First-principles data

Q: What does WC give for cadmoselite (CdSe)?
A: The mean electron mass is 0.05 electron masses.
When it is measured, the electron mass is 0.13 m_e (mean value).

Task: estimate the DFT (PBEsol) result for ZB InP ([001] axis strained uniaxially by -3%).
Answer: mean electron mass 0.05 electron masses
When unstrained InP (F-43m) is measured, the electron mass is 0.077 m_e (conductivity).